At the GGA-PBEsol level, Fe2PtNi3 [P4/mmm] (-2.4% biaxial (001) strain at constant perpendicular cell length) shows a net magnetization of 1.17 μ_B/atom.
At the r²SCAN level, HfFe4Ga [F-43m] shows a net magnetization of 1.32 μ_B/atom.
At the r²SCAN level, V6Ge2B [P-62m] shows a net magnetization of 0.00 μ_B/atom.
According to r2SCAN+rVV10, MnSbTe3 [Pnma] has a net magnetization of 0.80 μ_B/atom.
At the r2SCANh level, Sr7CaNb16O32 [Cm] shows a net magnetization of 0.00 μ_B/atom.
At the GGA-PBEsol level, pentacopper silicide [P-62m] shows a net magnetization of 0.00 μ_B/atom.
At the r²SCAN level, Co3Pt5 [P4/mmm] shows a net magnetization of 1.00 μ_B/atom.
According to r2SCAN+U+rVV10, SrFe3Cl12 [R3c] has a net magnetization of 0.88 μ_B/atom.
According to r²SCAN, VFe3 [I4/mmm] (remark: doubtful) has a net magnetization of 1.48 μ_B/atom.
According to r²SCAN, FeAl8Si7O28 [P1] (remark: the magnetic order is undecided) has a net magnetization of 0.09 μ_B/atom.
At the r²SCAN level, GaHfTaN4 [Imma] shows a net magnetization of 0.00 μ_B/atom.
According to r²SCAN, VNiPt2 [Pmmn] has a net magnetization of 0.00 μ_B/atom.
According to r2SCAN+U, ZnNiGaO4 [C2/c] has a net magnetization of 0.00 μ_B/atom.
According to r²SCAN, ν-europium borate has a net magnetization of 1.20 μ_B/atom.
At the r2SCAN+U level, MnScThO5 [P-1] shows a net magnetization of 0.00 μ_B/atom.
According to r²SCAN, Fe6NiGa2 [Immm] has a net magnetization of 1.83 μ_B/atom.
According to r2SCAN+D4, GeS2 [P-3] has a net magnetization of 0.00 μ_B/atom.
At the GGA-PBEsol level, FeMnNi3 [Cmcm] (P = 10 GPa) (remark: doubtful: it relaxed to a cell whose proportions differ from the given one's by over 8%) shows a net magnetization of 1.01 μ_B/atom.
At the r2SCAN+U level, Pb2MgNpO6 [C2/m] shows a net magnetization of 0.00 μ_B/atom.
According to r²SCAN, PbGe3Se4 [Pm] has a net magnetization of 0.00 μ_B/atom.
According to r²SCAN, KCo2Cr3S8 [C2/m] has a net magnetization of 0.00 μ_B/atom.
At the r²SCAN level, La2Co2Zn3 [C2/m] shows a net magnetization of 0.00 μ_B/atom.
At the r²SCAN level, Cs8(NO2)(N3)7 [P42cm] shows a net magnetization of 0.00 μ_B/atom.
At the MS1 level, the (001) face of CrIr4 [I4/m] (9.4 Å thick film) shows a net magnetization of 0.44 μ_B/atom.
At the r2SCAN+rVV10 level, BaGdAgTe2Se [Cmcm] shows a net magnetization of 0.00 μ_B/atom.
According to r2SCAN+U, Gd3CuO6 [Amm2] (remark: the magnetic order is undecided) has a net magnetization of 0.70 μ_B/atom.
At the r²SCAN level, EuMgGa3 [I-4m2] shows a net magnetization of 1.40 μ_B/atom.
At the r²SCAN level, BaZnSbTe4 [Cmce] shows a net magnetization of 0.00 μ_B/atom.
According to r²SCAN, NdFe5Ga7 [Imm2] (remark: 4f moments left out) has a net magnetization of 0.92 μ_B/atom.
At the PBE0 level, GaV3O8 [Cm] shows a net magnetization of 0.00 μ_B/atom.
At the r²SCAN level, Sc4ON3 [Pm-3m] shows a net magnetization of 0.00 μ_B/atom.
At the r²SCAN level, CaNi2SnAs [I4mm] shows a net magnetization of 0.00 μ_B/atom.